DFT (PBE) gives Pb2BiTaO6 in P4/mmm a conventional cell volume of 156.6 Å³, a number of atoms in the cell of 10 and a volume per atom of 15.66 Å³.
r2SCAN meta-GGA gives NaBaRhH6 in F-43m a unit cell volume (Z = 4) of 470.2 Å³.
SevenNet-0 (machine-learned potential) predicts that MgTi3N in Pm-3m has a cell volume V (Z = 1) of 74.24 Å³.
r2SCAN meta-GGA gives CsKH6HfO6 in R3 a unit cell volume (hexagonal axes, 45 atoms) of 526.1 Å³.
DFT (PBEsol) predicts that ZrTiO4 in C2 has a volume of the conventional unit cell (12 atoms) of 153.2 Å³.
r²SCAN+rVV10 gives CsSc13Hf2Se12S12 in P2/m a unit cell volume of 1072 Å³, a number of atoms in the cell of 40 and a volume per atom of 26.80 Å³.
DFT (PBEsol) gives double perovskite Ba2MgWO6 in Fm-3m a unit cell volume (Z = 4) of 525.6 Å³.
DFT (PBEsol) predicts that GeO2 in I4/mmm has a unit cell volume of 513.3 Å³, a number of atoms in the cell of 24 and a volume per atom of 21.39 Å³.
r²SCAN+SOC predicts that Pd5PtCu2 in I4/mmm has a unit cell volume (16 atoms) of 226.8 Å³.
r²SCAN+rVV10 gives KCoGa4 in Pmma a conventional cell volume (12 atoms) of 239.0 Å³.
r2SCAN meta-GGA gives Ti3NO2 in P-3m1 a unit cell volume of 57.94 Å³ and a number of formula units Z of 1.
r2SCAN meta-GGA gives BaPd5Si2 in Immm a volume of the unit cell (Z = 2) of 289.0 Å³.
DFT (PBEsol) gives In2TeS5 in P1 a volume of the unit cell (8 atoms) of 221.3 Å³.
r2SCAN meta-GGA gives Nb2PdS4 in P-1 a unit-cell volume of 124.0 Å³ and a number of formula units Z of 1.
Stillinger-Weber (force field) predicts that CdZn2S3 in P3m1 has a volume of the unit cell (Z = 2) of 256.2 Å³.
r2SCAN meta-GGA gives Ir2CuAgAl4 in C222 a volume of the conventional unit cell (16 atoms) of 222.8 Å³ and a volume per atom of 13.92 Å³.
DFT-LDA predicts that ZrSi in Fm-3m has a unit cell volume (Z = 4) of 149.0 Å³.
r²SCAN+U gives CdGaCrO4 in Imma a unit-cell volume (28 atoms) of 320.3 Å³ and a volume per atom of 11.44 Å³.
r²SCANh gives pyrite-type RuO2 a cell volume of 114.4 Å³, a number of formula units Z of 4 and a volume per atom of 9.530 Å³.
r²SCAN+rVV10 predicts that Li2WS4 in I-42m has a unit cell volume of 337.1 Å³, a number of formula units Z of 2 and a volume per atom of 24.08 Å³.
PET-OMat-S (machine-learned potential) gives rock salt TaC a unit cell volume (Z = 4) of 89.78 Å³.
PET-OMAD-S (machine-learned potential) predicts that wurtzite InP in P6_3mc has a cell volume (4 atoms) of 101.7 Å³.
r2SCAN meta-GGA gives Li2CrSe2 in P-4m2 a cell volume V of 106.5 Å³ and a number of formula units Z of 1.
r2SCAN meta-GGA predicts that ZnGeSiO5 in Pnma has a unit-cell volume (32 atoms) of 336.6 Å³ and a volume per atom of 10.52 Å³.
MS0 predicts that NaSbSe2 in R-3m has a cell volume V (hexagonal axes) of 308.7 Å³ and a number of formula units Z of 3.
r2SCAN meta-GGA gives Sm3Cu4Si4 in Immm a unit cell volume of 385.2 Å³ and a number of atoms in the cell of 22.
r²SCAN+D4 predicts that Ag3AuI4 in P-42m has a volume of the conventional unit cell (Z = 1) of 249.8 Å³ and a volume per atom of 31.22 Å³.
DFT (PBE) predicts that CaScPd2 in Fm-3m has a unit-cell volume (16 atoms) of 317.1 Å³ and a volume per atom of 19.82 Å³.
r²SCAN+rVV10 predicts that NaGaO2 in R-3m has a unit-cell volume (hexagonal axes, Z = 3) of 121.2 Å³.
DFT-LDA predicts that Mg5HgO6 in C2/m has a unit cell volume (Z = 2) of 244.1 Å³.
DFT (PBEsol) gives Ga5Al3NSb7 in Pmm2 a volume of the conventional unit cell (Z = 1) of 412.5 Å³ and a volume per atom of 25.78 Å³.
r²SCAN+SOC predicts that Zr6N6Te2S in P-31m has a unit cell volume (Z = 1) of 241.8 Å³.